First-principles data

| Compound | Symmetry | Theory | Remark | Result |
|---|---|---|---|---|
| InZn2N | #166 | DFT (r2SCAN) | - | unit cell volume (hexagonal axes, 12 atoms) 180.2 Å³ |
| CaSWO6 | P3 | DFT (r2SCAN) | - | unit cell volume 121.8 Å³; number of atoms in the cell 9 |
| TaZr5C4 | #156 | DFT (PBE) | - | conventional cell volume (Z = 1) 154.9 Å³ |
| Ga2NiRhSr | #119 | PET-OMat-S (machine-learned potential) | - | unit-cell volume 190.6 Å³; number of formula units Z 2 |
| nickel(II) metaphosphate (NiP2O6) | #162 | SevenNet-0 (machine-learned potential) | not the ground state | cell volume 80.25 Å³; number of atoms in the cell 9 |
| CaZrMoO6 | P312 | DFT (PBEsol) | - | unit cell volume (Z = 1) 119.5 Å³ |
| Ta3NbSi2 | Cmcm | PET-OMAD-S (machine-learned potential) | - | volume of the conventional unit cell 380.7 Å³; number of atoms in the cell 24 |
| MnGeTe3 | #148 | DFT (PBE) | - | unit cell volume (hexagonal axes, Z = 6) 876.9 Å³ |
| ordered Mg0.4Cd0.6O | #119 | PBE+D3(BJ) | - | unit cell volume (20 atoms) 295.9 Å³ |
| Hg3SeTe2 | #156 | PET-OMat-S (machine-learned potential) | - | unit-cell volume 209.3 Å³; number of atoms in the cell 6 |
| ThCl2F2 | Pnma | r2SCAN+rVV10 | - | volume of the conventional unit cell (20 atoms) 406.6 Å³ |
| FeRuBi2O6 | #146 | DFT (PBEsol) | - | volume of the conventional unit cell (hexagonal axes) 364.1 Å³; number of atoms in the cell 30 |
| In3PTe2 | #139 | TM | - | volume of the conventional unit cell (Z = 2) 311.7 Å³ |
| NiSe | R-3m | r2SCAN+D3(BJ) | - | conventional cell volume (hexagonal axes, 12 atoms) 211.1 Å³ |
| MoNb6 | #12 | DFT (PBEsol) | - | unit cell volume (14 atoms) 239.3 Å³; volume per atom 17.10 Å³ |
| In2CuKSe4 | #9 | DFT (r2SCAN) | - | cell volume V 919.4 Å³; number of formula units Z 4 |